First-principles data

We ran DFT-PBEsol on orthorhombic Cu3Sb2 (Pnma, no. 62) and found that its total spin moment is 0.00 μB per formula unit. We ran r²SCAN+U on NiFeVO5 (C2/c) and found that its magnetic moment per formula unit is 0.00 μB.